Simulation summary

monoclinic W2Ta2C3 (C2/m, no. 12) by r2SCAN meta-GGA → volume of the unit cell 164.3 Å³, number of formula units Z 2
tetragonal Co2HfV (P4/mmm, no. 123) by r2SCAN-L → volume of the unit cell (Z = 1) 56.20 Å³
trigonal NbSn2S6 (P-3m1, no. 164) by rVV10 → cell volume (9 atoms) 201.2 Å³
Y2Pd2Pb (P4/mbm) by DFT (PBEsol) → unit cell volume 217.7 Å³, number of atoms in the cell 10
Pt5Sn2 (P4/mmm) by SG4 → unit-cell volume 120.8 Å³, number of atoms in the cell 7, volume per atom 17.26 Å³
GeSSe (P3m1) by r2SCAN+rVV10 → unit cell volume 64.12 Å³, number of formula units Z 1, volume per atom 21.37 Å³
In4Al2N3As3 (P3m1) by PET-OMat-S (machine-learned potential) → volume of the unit cell (Z = 1) 243.0 Å³, volume per atom 20.25 Å³
Zn2SnSiO6 (R3) by DFT (PBE) → unit-cell volume (hexagonal axes) 317.9 Å³, number of formula units Z 3